Computed values

NbAlPb₂O₆ in Fm3̄m, #225 by optB88-vdW -> incompressibility 172 GPa
B₂CS in I4̄2d, #122 by GGA-PBEsol -> incompressibility 222 GPa
Mo₃W₂V in Cmmm, #65 by r²SCAN -> incompressibility 276 GPa
CrFeMgO₄ in Imma, #74 by r2SCAN+U -> incompressibility 180 GPa
SrAuP in P-6m2 by r²SCAN -> incompressibility 71 GPa
ordered In₀.₂Ga₀.₆Al₀.₂Sb in Cm, #8 by GGA-PBEsol -> incompressibility 50 GPa
NdOCl in P4/nmm by r²SCAN -> incompressibility 84 GPa